Calculated properties

compound & space group & functional & hull distance [meV/atom] & cohesive energy of the solid [eV atom⁻¹] & DOS at the Fermi level [per eV per atom] & band-structure Sommerfeld coefficient γ$_{band}$ [mJ/(mol K²)] & calculated density [g/cm3] & heat of formation with spin-orbit effects included [eV atom⁻¹] \\
\hline
Sr$_2$Cu$_4$Ge$_3$Sb & P$\bar{4}$m2, tetragonal & r2SCAN meta-GGA & 91 & 3.70 & 0.39 & 9.1 & 6.58 & -0.366 \\